Calculated properties

Gd3ScO [Pm-3m]; SevenNet-0 (machine-learned potential) (remark: not the ground state); bulk modulus B 60 GPa
CaCuGeH [P4/nmm]; PBEsol; DOS near E_F (about ±0.2 eV) 0.333 states/eV per atom; Hill shear modulus 31.77 GPa; Hill-averaged Young's modulus 80.37 GPa; C11 122.4 GPa; C12 24.50 GPa; C13 38.00 GPa
Y3GeSi4 [Amm2]; HSE06; formation energy -0.72 eV atom⁻¹
CaZnSnAs2 [Cmc2_1]; r²SCAN; theoretical slope of the minimum direct gap vs. ln(V/V_0) -0.59 eV; bulk modulus (K) 46.1 GPa
Zr2TiNi2Pd2As4 [Pm], p-type conduction; HSE06+SOC; S (300 K, doping 1e+18 cm⁻³) 2 μV/K; S (300 K, doping 1e+19 cm⁻³) 3 μV/K; S (300 K, doping 1e+20 cm⁻³) 10 μV/K; S (300 K, doping 1e+21 cm⁻³) 29 μV/K
C19H16N2OS [P1]; r2SCAN+rVV10; elastic stiffness constant C44 8.4 GPa; elastic stiffness constant C55 4.4 GPa; elastic stiffness constant C66 3.4 GPa; elastic stiffness constant C14 -3.8 GPa; elastic stiffness constant C15 0.2 GPa; elastic stiffness constant C16 -0.1 GPa
LiNpClF4 [C2/m]; r²SCAN; formation energy -3.44 eV atom⁻¹
C18H14N4O3 [P-1]; r2SCAN+rVV10; E_above_hull 328 meV per atom; cohesive energy 5.14 eV atom⁻¹; theoretical density 1.47 g/cc
Nd2Ti2O7 [P21]; HSE06 (remark: 4f levels left out); theoretical min. direct gap 4.55 eV
LiMn(PO4)2 [P-1]; HSE06; theoretical min. direct gap 2.31 eV
Ca2ZnGa2 [C2/m]; r²SCAN; modulus of rigidity (G) 29.6 GPa; tensile modulus 73.8 GPa; Poisson's coefficient ν 0.25; theoretical density 4.14 g/cc; bulk modulus (K) 48.6 GPa; A_U 0.22
Nb12Au3Al [Pmmm]; r²SCAN; average atomic basin volume of niobium from Bader analysis 16.6 Å3; average atomic basin volume of gold from Bader analysis 22.8 Å3; average atomic basin volume of aluminum from Bader analysis 14.9 Å3